{"compound": "AgGeP", "space_group": "R3m", "method": "r2SCAN", "unit-cell volume (hexagonal axes) [Å³]": 199.2, "number of formula units Z": 3}